DFT results

* BaCoTaO5 (barium cobalt tantalum oxide) in C2/c, no. 15, neutral cobalt-site vacancy, 32-atom cell: DFT-r2SCAN total magnetic moment per cell 15 μB, largest atomic spin magnetic moment 3.072 μB
* ZnBeTe2 (zinc beryllium telluride) in Pna2_1, no. 33: r2SCAN+rVV10 bulk modulus B 56 GPa
* AlGaNSb in Pm, no. 6: DFT-r2SCAN average DOS within approximately ±0.4 eV of the Fermi level 0.163 states/eV per atom, relative energy vs. Pmc21 ordering 24.96 meV/atom
* C9H20Cl4N4O2Si in P2_1, no. 4: DFT-HSE06 calculated band gap 5.09 eV
* F13RbSb4 in I4/m, no. 87: r2SCAN+rVV10 energy above the convex hull 71 meV/atom, atomisation energy per atom 3.86 eV atom⁻¹, D_calc 4.78 g/cm3, formation enthalpy with spin-orbit coupling -2.540 eV atom⁻¹
* Ca-Pt-In-Al compound Ca2Pt3InAl4 in P-4m2, no. 115: DFT-r2SCAN density of states at the Fermi level with spin-orbit coupling 0.43 per eV per atom
* Na8Ga2O7 in P21/c, Ga vacancy, site 4e at 0.19 0.72 0.15: DFT-HSE06 (remark: further charges may be stable) (-/2-) charge transition level above the VBM 2.70 eV, (-/2-) charge transition level below the CBM 1.28 eV, (2-/3-) charge transition level above the VBM 3.17 eV, (2-/3-) charge transition level below the CBM 0.81 eV
* CaFSbZn in P4/nmm, no. 129: HSE06 with spin–orbit coupling relaxation-time-normalized electrical conductivity of the undoped crystal at 600 K 0.0047 ×10¹⁸ per Ω m s, relaxation-time-normalized electrical conductivity of the undoped crystal at 900 K 0.10 ×10¹⁸ per Ω m s
* Ca2Rh3GaSi4 (calcium rhodium gallium silicide) in P-4m2, no. 115: DFT-HSE06 calculated band gap 0.00 eV
* La-Rh-Pd-Al compound La2RhPd3Al4 in P-4m2, no. 115: DFT-r2SCAN Pd 4d PDOS per atom integrated over occupied states 9.3, occupied Pd 4d band center relative to the Fermi level -3.78 eV, Al 3p PDOS per atom integrated over occupied states 2.0, occupied Al 3p band center relative to the Fermi level -2.74 eV
* AlB2-type B2Ti: DFT-r2SCAN unscreened plasma energy of the conduction electrons 3.73 eV, lowest bare plasma energy over all polarisations 3.55 eV, Q_LSP (−ε′/ε″) at 633 nm 0.00, absorptance averaged over the solar spectrum in the opaque limit 42 %, VLT (10 nm film) 21 %, hyperbolic bandwidth 0.00 eV
* Y-Ni-Ga-Sn compound Y2Ni4GaSn3 in P-4m2, no. 115: DFT-r2SCAN ħω_p 4.43 eV, rms Fermi velocity ⟨v_F²⟩^(1/2) 4.90 ×10⁵ m/s, resistivity–mean free path product (ρλ) 12.9 ×10⁻¹⁶ Ω m², ħω_p,min 3.39 eV, maximum plasma energy ħω_p 4.86 eV, resistivity scaling figure of merit ρλ for the best axis 10.6 ×10⁻¹⁶ Ω m²
* AgVO3 (silver vanadium oxide) in P2_1/m, no. 11: DFT-r2SCAN me* 3.30 m_0
* C8H2O4Cl4 in P2_1/c, no. 14: DFT-HSE06 calculated band gap 4.14 eV
* MnRuSe2 (manganese ruthenium selenide) in P-4m2, no. 115: r2SCAN+rVV10 net magnetic moment μ 0.00 Bohr magnetons per atom
* amorphous Si47Se53: DFT-r2SCAN (remark: a learned potential made the glass) zero-frequency dielectric constant 7.461
* ScInS2 (scandium indium sulfide) in R3m, no. 160: HSE06 with spin–orbit coupling intrinsic charge-carrier density (ni, 600 K) 1.2e+16 cm⁻³, intrinsic charge-carrier density (ni, 900 K) 4.3e+17 cm⁻³
* InGa2AsSb2 in P3m1: DFT-HSE06 lowest zone-center optical phonon frequency (negative if imaginary) 38.22 1/cm
* Pb5S4Te in R-3m, no. 166, +2% biaxial strain in the (11-20) plane: r2SCAN+rVV10 atomic volume 28.3 Å^3/atom
* Hf2ZnC in R-3m: DFT-r2SCAN imaginary part of the interband dielectric function at 3 eV 15, imaginary part of the interband dielectric function at 5 eV 7.3
* Co-Pt-Cu compound Co5Pt6Cu in Cmmm, no. 65: DFT-r2SCAN ħω_p 5.78 eV, rms Fermi velocity ⟨v_F²⟩^(1/2) 5.10 ×10⁵ m/s, resistivity–mean free path product (ρλ) 10.4 ×10⁻¹⁶ Ω m², ħω_p,min 5.18 eV, maximum plasma energy ħω_p 6.14 eV, resistivity scaling figure of merit ρλ for the best axis 8.77 ×10⁻¹⁶ Ω m²
* Li2TiF6 in P-31m: SevenNet-0 (machine-learned potential) ΔHf -3.21 eV atom⁻¹
* Hf5ZrN4 (hafnium zirconium nitride) in C2/m, no. 12: DFT-r2SCAN density of states at the Fermi level 0.42 per eV per atom
* Ba3Ca2N6Si2 in C2/c, no. 15, chromium atom occupying a calcium lattice site, in the growth that favours it most: r2SCAN with HSE06 band edges (remark: further charges may be stable) formation energy in the +3 charge state with the Fermi level at the valence band maximum -0.67 eV, formation energy in the +2 charge state with the Fermi level at the valence band maximum -0.31 eV, formation energy in the +1 charge state with the Fermi level at the valence band maximum 0.83 eV, formation energy in the 0 charge state with the Fermi level at the valence band maximum 2.34 eV, formation energy in the -1 charge state with the Fermi level at the valence band maximum 4.77 eV